First-principles data

We ran r²SCAN+rVV10 on Ir1 La4 S2 Se1 in No. 10 and found that its ΔEf is -1.95 eV/atom.